Ba5Zn2In (space group I4/mcm) was studied in r2SCAN, where its C11 equals 25.6 GPa, its C12 equals 15.4 GPa, its C13 equals 12.9 GPa, its C33 equals 27.3 GPa, its C44 equals 11.4 GPa and its C66 equals 6.6 GPa.

Ag(VO)2(PO4)2 (space group P21/c, no. 14) was studied in r2SCAN+U, where its C11 equals 172 GPa, its C12 equals 51.3 GPa, its C13 equals 57.1 GPa, its C22 equals 104 GPa, its C23 equals 59.9 GPa and its C33 equals 149 GPa.

Within r2SCAN, Ca2Ga2Al (space group C2/m) is found to have a C11 of 85.2 GPa, a C12 of 40.2 GPa, a C13 of 26.6 GPa, a C22 of 83.3 GPa, a C23 of 30.2 GPa and a C33 of 89.2 GPa.

TaWO5 (space group C2/c) was studied in r2SCAN+U, where its C11 equals 580 GPa, its C12 equals 63.3 GPa, its C13 equals 144 GPa, its C22 equals 499 GPa, its C23 equals 165 GPa and its C33 equals 297 GPa.

Within r2SCAN, RbSrIrH6 (space group F-43m, no. 216) is found to have a C11 of 61.8 GPa, a C12 of 22.4 GPa and a C44 of 14.6 GPa.

MgV2O6 (space group C2/c, no. 15) was studied in r2SCAN, where its C11 equals 110 GPa, its C12 equals 43.9 GPa, its C13 equals 40.0 GPa, its C22 equals 84.7 GPa, its C23 equals 33.7 GPa and its C33 equals 114 GPa.

Within r2SCAN, NbVSi2As2 (space group P4mm, no. 99) is found to have a C11 of 308 GPa, a C12 of 87.4 GPa, a C13 of 76.2 GPa, a C33 of 326 GPa, a C44 of 91.9 GPa and a C66 of 149 GPa.

Pt6CuIn (space group P4/mmm, no. 123) was studied in r2SCAN, where its C11 equals 284 GPa, its C12 equals 204 GPa, its C13 equals 203 GPa, its C33 equals 284 GPa, its C44 equals 76.6 GPa and its C66 equals 77.1 GPa.

TbCuB5O10 (space group Ibam, no. 72) was studied in r2SCAN, where its C11 equals 124 GPa, its C12 equals 67.6 GPa, its C13 equals 50.1 GPa, its C22 equals 304 GPa, its C23 equals 185 GPa and its C33 equals 474 GPa.

Within r2SCAN, LaNiRh (space group Imma, no. 74) is found to have a C44 of 37.0 GPa, a C55 of 43.5 GPa and a C66 of 23.4 GPa.

Within r2SCAN, YZn4 (space group Cmcm, no. 63) is found to have a C11 of 95.8 GPa, a C12 of 88.1 GPa, a C13 of 76.3 GPa, a C22 of 114 GPa, a C23 of 53.6 GPa and a C33 of 123 GPa.

Zr4C3 (space group C2/m) was studied in r2SCAN, where its C46 equals -6.0 GPa.

TiCrCo2 (space group P4/mmm) was studied in r2SCAN, where its C11 equals 327 GPa, its C12 equals 86.1 GPa, its C13 equals 127 GPa, its C33 equals 305 GPa, its C44 equals 128 GPa and its C66 equals 78.5 GPa.

SrCu2As2 (space group P4/nmm) was studied in r2SCAN, where its C11 equals 124 GPa, its C12 equals 56.0 GPa, its C13 equals 64.9 GPa, its C33 equals 125 GPa, its C44 equals 52.8 GPa and its C66 equals 31.9 GPa.

La3Y13O24 (space group C2) was studied in r2SCAN, where its C11 equals 224 GPa, its C12 equals 106 GPa, its C13 equals 89.7 GPa, its C22 equals 206 GPa, its C23 equals 110 GPa and its C33 equals 228 GPa.

HfRuPtZn (space group F-43m, no. 216) was studied in r2SCAN, where its C11 equals 294 GPa, its C12 equals 163 GPa and its C44 equals 107 GPa.